r²SCAN+rVV10 run on TaNi₂(110) (I4/mmm)/ZrCl₂(0001) (R3m) stack finished: shortest distance across = 3.06 Å, interface dipole = 0.966 eV
r²SCAN+rVV10 run on LaZn(100) (Pm3̄m)/BiOF(001) (P4/nmm) stack finished: shortest distance across = 2.41 Å
r²SCAN+rVV10 run on Nb₃Au(100) (Pm3̄n)/HfO₂(100) (Pca2₁) stack finished: shortest distance across = 2.20 Å, interface dipole = -0.32 eV
r²SCAN+rVV10 run on Co₂Al₉(001) (P2₁/c)/Cu₂O(110) (Pn3̄m) stack, lattice match 3 finished: shortest distance across = 1.77 Å
r²SCAN+rVV10 run on Y₂C(0001) (R3̄m)/Cu₂O(111) (Pn3̄m) stack finished: shortest distance across = 2.17 Å, interface dipole = -0.11 eV
r²SCAN+rVV10 run on P3121 GaPO4(10-10) on C2/c Ta2O5(100) finished: shortest distance across = 1.85 Å
r²SCAN+rVV10 run on Ca₃V₂O₈(100) (C2/m)/SiO₂(101̄0) (P3₂21) stack finished: shortest distance across = 1.62 Å
r²SCAN+rVV10 run on Nb₃Te₄(101̄0) (P6₃/m)/Lu₂WO₆(001) (P2/c) stack finished: shortest distance across = 2.04 Å, interface dipole = -0.05 eV
r²SCAN+rVV10 run on R-3m SrSn2As2(0001) on R3m MoS2(0001) finished: shortest distance across = 3.37 Å, interface dipole = -0.897 eV
r²SCAN+rVV10 run on P63/mmc Co(10-11) on Aea2 Si2CN4(100) finished: shortest distance across = 2.05 Å, interface dipole = -0.275 eV
r²SCAN+rVV10 run on Pmmn Ag3Sn(001) on Fm-3m MgO(100) finished: shortest distance across = 2.48 Å, interface dipole = 1.30 eV
r²SCAN+rVV10 run on SiC₂N₄(111) (Pn3̄m)/FeP₂(010) (Pnnm) stack finished: shortest distance across = 1.67 Å
r²SCAN+rVV10 run on P-6m2 WN(0001) on Fm-3m Na2Te(111), fit 2 finished: shortest distance across = 2.89 Å, interface dipole = 3.51 eV
r²SCAN+rVV10 run on Mo₅Si₃(110) (I4/mcm)/LaNbO₄(110) (C2/c) stack finished: shortest distance across = 2.07 Å, interface dipole = 2.64 eV
r²SCAN+rVV10 run on HfRu(111) (Pm3̄m)/CdF₂(111) (Fm3̄m) stack finished: shortest distance across = 2.04 Å, interface dipole = -1.49 eV
r²SCAN+rVV10 run on Ni₃Sn₄(201̄) (C2/m)/CaH₂(001) (Pnma) stack finished: shortest distance across = 1.59 Å, interface dipole = 1.86 eV
r²SCAN+rVV10 run on PdCoO₂(011̄2) (R3̄m)/SrBi₂O₄(100) (C2/m) stack finished: shortest distance across = 1.94 Å, interface dipole = 2.29 eV
r²SCAN+rVV10 run on P42/mnm V8N(100) on Cmce Ba2PdF6(100) finished: shortest distance across = 1.88 Å
r²SCAN+rVV10 run on Si(111) (Fd3̄m)/Tm₂O₂S(0001) (P3̄m1) stack finished: shortest distance across = 1.73 Å
r²SCAN+rVV10 run on Fm-3m Pt(100) on Pnma SrHfO3(010) finished: shortest distance across = 2.08 Å, interface dipole = 1.47 eV
r²SCAN+rVV10 run on Ni₂In₃(101̄0) (P3̄m1)/AlAs(110) (F4̄3m) stack finished: shortest distance across = 2.34 Å, interface dipole = -0.33 eV
r²SCAN+rVV10 run on PtGe(101) (Pnma)/ZnAs₂(100) (P2₁/c) stack finished: shortest distance across = 2.44 Å, interface dipole = 0.711 eV
r²SCAN+rVV10 run on Ta(110) (Im3̄m)/MgCl₂(0001) (P3̄m1) stack finished: shortest distance across = 3.77 Å, interface dipole = 0.622 eV
r²SCAN+rVV10 run on Pd(111) (Fm3̄m)/HgCdO₂(100) (C2/m) stack finished: shortest distance across = 2.09 Å, interface dipole = 0.50 eV